{"formula": "RbLiHgTe2", "sg": "Cmme", "xc": "DFT-r2SCAN", "unit cell volume [Å³]": 702.4, "number of formula units Z": 4, "volume per atom [Å³]": 35.12}
{"formula": "SrCu2Sb2", "sg": "P-4m2", "xc": "DFT (LDA)", "unit cell volume [Å³]": 114.6, "number of atoms in the cell": 5}